Calculated properties

Compound  Space group  Functional  Layer electron affinity [eV]  Layer thickness between outermost nuclei [Å]  Layer spacing in the crystal [Å]  Shortest contact between layers [Å]
SrSnO2  Pmmn  r2SCAN+rVV10  4.10  5.36  7.27  3.79
KRe2O4F7  P2/c  r2SCAN+rVV10  5.51  7.13  7.17  2.88
ClCoTe  C2/m  r2SCAN+rVV10  4.39  2.67  5.85  3.76
HgTcF6  C2/m  r2SCAN+rVV10  5.60  2.57  3.91  2.69